First-principles data

Compound	Space group	Method	Volume [Å³ per atom]
rhombohedral Ba8NiPt3	#166	SevenNet-0 (machine-learned potential)	49.2